formula; functional; C–O stretching wavenumber of CO adsorbed at a top site [cm-1]
Rh₃Ag/Rh(111) (ε = +2%, T = 150 °C); RPBE harmonic vibrations; 2012